Simulation summary

At the r2SCAN+rVV10 level, Cl2Cs3I [P-3m1] shows an E_hull of 48 meV/atom, a cohesive energy Ec of 3.18 eV per atom, a D_calc of 3.60 g/cm^3 and a ΔEf with SOC of -2.110 eV per atom.